Computed values

| Crystal | Symmetry | Theory | Result |
|---|---|---|---|
| C₁₃H₁₁N₃O₃ | Pc | r2SCAN+rVV10 | distance to the next valence band 0.00 eV |
| Zr₆RuCd₂ | P6̄2m | OFR2 | computed band gap 0.00 eV |
| LiSrBS₃ | Pnma | r2SCAN meta-GGA | elastic constant (C44) 17.1 GPa; elastic constant (C55) 15.6 GPa; elastic constant (C66) 27.0 GPa |
| CuPdO₃ | Cmmm | r2SCAN+U | Neel temperature 84 K; mean field temperature 110 K; magnon bandwidth 76 meV; fastest magnon speed 20 km/s; slowest magnon speed 14 km/s |